r2SCAN with HSE06 band edges predicts that Al-site Cr in hexagonal Al2SrO4 (P63) (multiplicity 6, Wyckoff letter c, fractional position 0.02, 0.34, 0.31) has a (3+/2+) triple donor level below the conduction band of 5.45 eV, a (2+/+) double donor level above the valence band of 1.46 eV, a (2+/+) double donor level below the conduction band of 4.37 eV, a (+/0) donor level above the valence band of 3.54 eV and a (+/0) donor level below the conduction band of 2.29 eV.

r2SCAN shifted to the HSE06 gap gives Fe3Ca3N5 (P-1) a n∞ of 2.82, a high-frequency dielectric constant of 7.95, a n at 589 nm of 3.40, a long-wavelength birefringence of 0.268, a double refraction for 589 nm light of 0.457 and an E_onset (direct absorption, α = 1/μm) of 2.16 eV.